DFT results

formula  space group  theory  result
CuHg2AlSe4  No. 121  PBEsol+D3(BJ)  unit cell volume 393.3 Å³; number of atoms in the cell 16; volume per atom 24.58 Å³
CaCuIn2  Cmcm  r²SCAN  unit cell volume 354.1 Å³; number of atoms in the cell 16
In2Ga4O9  No. 193  r²SCAN  unit cell volume 330.6 Å³; number of formula units Z 2
V2OsSi  No. 216  r²SCAN  unit cell volume (16 atoms) 209.9 Å³
Ir2Pt  No. 71  r²SCAN  unit cell volume (6 atoms) 87.30 Å³; volume per atom 14.55 Å³
K2CaMgAs2  No. 115  HISS  unit cell volume 179.7 Å³; number of formula units Z 1
Rh2SeSCl2  No. 8  r²SCAN+rVV10  unit cell volume 240.6 Å³; number of atoms in the cell 12
MgYPdAg  No. 216  r²SCAN  unit cell volume 320.1 Å³; number of formula units Z 4; volume per atom 20.01 Å³
Fr2NiH4  No. 139  PBEsol  unit cell volume 322.0 Å³; number of formula units Z 2
KLuTi2O6  No. 38  PBEsol+U  unit cell volume 233.5 Å³; number of formula units Z 2
CoNi  P-6m2  MEAM (force field)  unit cell volume 22.03 Å³; number of atoms in the cell 2
V6GaSb  No. 200  r²SCAN  unit cell volume (8 atoms) 113.3 Å³